In2 Se1 (#194), neutral vacancy on the Se sublattice, 24-atom host supercell, In-rich regime by PET-OMAD-S (machine-learned potential) -> defect formation energy 0.82 eV